Calculated properties

crystal; symmetry; method; result
Ni4Pt3RuSi8; Pm, monoclinic; GGA-PBE; "unit cell volume 220.0 Å³; number of atoms in the cell 16; volume per atom 13.75 Å³"
Ge3Si2Sn; Cm, monoclinic; rVV10; "unit cell volume 301.3 Å³; number of atoms in the cell 12"